Calculated properties

CdSb₂Br₂ [R3̄m, rhombohedral], temperature: 900, bands: hse06, carriers: electrons, doping: 19
functional: AMSET without the carriers' screening of phonons (r2SCAN's bands fitted to HSE06's, with spin-orbit coupling)
Fröhlich scattering rate for electrons in the pristine material at 900 K: 135.9 per ps
Seebeck coefficient calculated with AMSET at 900 K and an electron concentration of 10¹⁹ cm⁻³: -274 μV K⁻¹